Simulation summary

RbAuC<sub>2</sub> (P4/mmm, no. 123) by r2SCAN → magnetic moment 0.00 Bohr magnetons per atom
Cu<sub>4</sub>Mn<sub>7</sub>O<sub>16</sub> (C2/m, no. 12) by HSE06 → magnetic moment 0.78 Bohr magnetons per atom
CoPtO<sub>3</sub> (Cmmm, no. 65) by r²SCAN+U → magnetic moment 0.60 Bohr magnetons per atom
YSeF (P6<sub>3</sub>/mmc, no. 194) by r2SCAN → magnetic moment 0.00 Bohr magnetons per atom
Ra2BaMoO6 (I4/m) by r2SCAN → magnetic moment 0.00 Bohr magnetons per atom
LiNO3 (R-3c) by HSE06 → magnetic moment 0.00 Bohr magnetons per atom
Ag2ZrCl6 (P-31m) by r2SCAN → magnetic moment 0.00 Bohr magnetons per atom
LiMnFeO4 (Imma) by r²SCAN+U → magnetic moment 0.29 Bohr magnetons per atom
TiIrBi (F-43m, no. 216) by r²SCAN+rVV10 → magnetic moment 0.00 Bohr magnetons per atom
VReCl<sub>6</sub> (Fm-3m, no. 225) by r²SCAN+rVV10 → magnetic moment 0.00 Bohr magnetons per atom
ICl (P2<sub>1</sub>/c, no. 14) by rev-vdW-DF2 → magnetic moment 0.00 Bohr magnetons per atom
Ca<sub>3</sub>Al<sub>6</sub>(BO<sub>3</sub>)<sub>8</sub> (R3, no. 146) by r2SCAN → magnetic moment 0.00 Bohr magnetons per atom
Na<sub>2</sub>InO<sub>2</sub>F (P6<sub>3</sub>/mmc, no. 194) by r2SCAN → magnetic moment 0.00 Bohr magnetons per atom
NaAuZn (Pnma, no. 62) by r²SCAN+rVV10 → magnetic moment 0.00 Bohr magnetons per atom
RbSbO<sub>3</sub> (R-3, no. 148) by r²SCAN+rVV10 → magnetic moment 0.00 Bohr magnetons per atom
SrCO3 (R3m) by r2SCAN → magnetic moment 0.00 Bohr magnetons per atom
YZrS (P4/nmm, no. 129) by r2SCAN → magnetic moment 0.15 Bohr magnetons per atom
Na3VTe4 (P-43m) by PBE → magnetic moment 0.00 Bohr magnetons per atom
VZn2 (Fd-3m) by PBE → magnetic moment 0.00 Bohr magnetons per atom
HfNiGe (P6<sub>3</sub>mc, no. 186) by r2SCAN → magnetic moment 0.00 Bohr magnetons per atom
TlBi<sub>2</sub>O<sub>4</sub>Br (P4/mmm, no. 123) by vdW-DF-cx → magnetic moment 0.00 Bohr magnetons per atom
UOCl4 (I4/m) by r²SCAN+D4 → magnetic moment 0.00 Bohr magnetons per atom
Be(BF<sub>4</sub>)<sub>2</sub> (P-4, no. 81) by r2SCAN → magnetic moment 0.00 Bohr magnetons per atom
Li2IBr (Pmc21) by r²SCAN+rVV10 → magnetic moment 0.00 Bohr magnetons per atom
Tl3BiSnSe4 (P3m1) by r2SCAN → magnetic moment 0.00 Bohr magnetons per atom
Sr<sub>7</sub>Tl<sub>6</sub>Br<sub>2</sub> (Fm-3m, no. 225) by r²SCAN+rVV10 → magnetic moment 0.24 Bohr magnetons per atom
CsNbI<sub>4</sub>Cl<sub>2</sub> (I-4m2, no. 119) by HSEsol → magnetic moment 0.00 Bohr magnetons per atom
CaYTi2O6 (Imm2) by r2SCAN → magnetic moment 0.10 Bohr magnetons per atom
K3Ag3P2 (R-3m) by r2SCAN → magnetic moment 0.00 Bohr magnetons per atom
Na<sub>3</sub>CoC<sub>3</sub>O<sub>3</sub> (P-62m, no. 189) by r2SCAN → magnetic moment 0.00 Bohr magnetons per atom
LiMgBe<sub>3</sub>Al (R3m, no. 160) by r2SCAN → magnetic moment 0.00 Bohr magnetons per atom
Ni<sub>2</sub>Po<sub>2</sub>Cl (R-3m, no. 166) by r2SCAN → magnetic moment 0.00 Bohr magnetons per atom